Computed values

With PET-MAD-S 1.6 (machine-learned potential), we obtain for W3Ti2 (space group Fmmm) a volume of the conventional unit cell of 321.9 Å³ and a number of atoms in the cell of 20.

With HSE06, we obtain for PtSi (space group P4/nmm) a volume of the conventional unit cell (4 atoms) of 57.29 Å³.